r²SCAN gives the (001) surface of ScTi2Al5 (space group I4/mmm) a surface energy of 1.6 J/m².